Computed values

[PET-OMat-S (machine-learned potential)] FeRu3 (Pm-3m): unit cell volume = 52.23 Å³, number of atoms in the cell = 4, volume per atom = 13.06 Å³
[r²SCAN+rVV10] Li1 Sb4 Te7 (#156): volume of the conventional unit cell = 368.5 Å³, number of atoms in the cell = 12, volume per atom = 30.71 Å³
[r2SCAN meta-GGA] KBaTi4Si8O24 (C2/m): conventional cell volume (Z = 2) = 924.2 Å³
[r2SCAN meta-GGA] Ag1 Cl6 Sn1 Tl1 (#149): unit-cell volume (9 atoms) = 276.2 Å³, volume per atom = 30.69 Å³